First-principles data

compound; symmetry; method; result
La2ICl2; C2/m; r²SCAN+rVV10; unit-cell volume (20 atoms) 660.8 Å³
HfTiRuCu; P4mm, tetragonal; SevenNet-l3i5 (machine-learned potential); cell volume (4 atoms) 64.16 Å³
Ir₂B; Fm-3m, cubic; DFT (r2SCAN); unit cell volume (12 atoms) 149.0 Å³
C54 TiGe2; Fddd; DFT-LDA; unit cell volume (24 atoms) 366.4 Å³
MnFe5PtNi; Amm2; DFT (PBEsol); "cell volume V 190.9 Å³; number of formula units Z 2"
LaMg2Au2Ge2; R-3m; DFT (r2SCAN); unit cell volume (hexagonal axes, 21 atoms) 425.7 Å³
MgZn₄SeTe₄; R3m, rhombohedral; DFT (PBEsol); "volume of the conventional unit cell (hexagonal axes) 832.9 Å³; number of atoms in the cell 30; volume per atom 27.76 Å³"
PtPd₂Cd; Cmmm, orthorhombic; HSE12s; "unit cell volume 127.3 Å³; number of formula units Z 2"
pyrite-type MgSe2; Pa-3; DFT-LDA; "conventional cell volume 257.5 Å³; number of formula units Z 4"
ScZnInO₄; R3m, rhombohedral; DFT (PBEsol); cell volume (hexagonal axes, 21 atoms) 264.2 Å³
Y₂TaRuSi₂; P-4m2, tetragonal; DFT (r2SCAN); "cell volume 117.7 Å³; number of formula units Z 1"
Hf₂V₃N₅; R-3m, rhombohedral; SevenNet-l3i5 (machine-learned potential); "cell volume V (hexagonal axes) 295.8 Å³; number of atoms in the cell 30; volume per atom 9.859 Å³"
Ge7SiTe8; Fm-3m; r²SCAN+rVV10; "conventional cell volume 1660 Å³; number of atoms in the cell 64; volume per atom 25.94 Å³"
MoAl; P6₃/mmc, hexagonal; MS2; "unit cell volume 61.44 Å³; number of formula units Z 2"
Cd2STe; R3m; optPBE-vdW; "unit-cell volume (hexagonal axes) 749.9 Å³; number of formula units Z 6; volume per atom 31.25 Å³"
Nb₅W₂; R-3m, rhombohedral; HISS; "volume of the conventional unit cell (hexagonal axes, 21 atoms) 360.6 Å³; volume per atom 17.17 Å³"
Na3Er4Pd24GaO32; Im-3; DFT (r2SCAN); volume of the unit cell (Z = 2) 1526 Å³
MgZnScAlS5; Pm; optB86b-vdW; "cell volume V 384.1 Å³; number of atoms in the cell 18"
Cu₁₀SnGe; C2/m, monoclinic; HISS; "conventional cell volume 310.6 Å³; number of formula units Z 2; volume per atom 12.94 Å³"
stannite-type Cu₂CdSnS₄; -; DFT (r2SCAN); "volume of the unit cell 339.4 Å³; number of atoms in the cell 16"
TlAg2RuF8; P2/m; DFT (r2SCAN); "volume of the conventional unit cell 185.0 Å³; number of atoms in the cell 12"
CsRb₂LiW₂O₈; P-3m1, trigonal; DFT (r2SCAN); unit cell volume (14 atoms) 255.5 Å³
TaMo5HTe6I2; P31; DFT (r2SCAN); "conventional cell volume 1161 Å³; number of atoms in the cell 45"
perovskite KMgF₃; -; DFT (PBEsol); "unit cell volume (5 atoms) 63.60 Å³; volume per atom 12.72 Å³"
TaTe4I; P-1; PET-OMat-S+D3(BJ) (machine-learned potential); "unit cell volume 369.3 Å³; number of atoms in the cell 12"
CrFeB₈; P2/m, monoclinic; DFT (PBEsol); unit cell volume (Z = 1) 71.68 Å³
LaZrCo2Ge2; P-3m1; SevenNet-0 (machine-learned potential); cell volume V (Z = 1) 110.3 Å³
In4BAs4Sb; R3m; DFT (r2SCAN); "volume of the conventional unit cell (hexagonal axes) 807.5 Å³; number of formula units Z 3; volume per atom 26.92 Å³"
HfRu₂Ge; Fm-3m, cubic; vdW-DF-C09; "unit-cell volume 240.1 Å³; number of formula units Z 4"
RhGa₃; Cmcm, orthorhombic; DFT (r2SCAN); "unit cell volume 249.6 Å³; number of atoms in the cell 16"
calcite (CaCO₃); -; DFT (PBEsol); "volume of the unit cell (hexagonal axes, Z = 6) 366.0 Å³; volume per atom 12.20 Å³"
Mg₃Al₁₄O₂₄; Cm, monoclinic; DFT (r2SCAN); "volume of the conventional unit cell 769.2 Å³; number of formula units Z 2; volume per atom 9.380 Å³"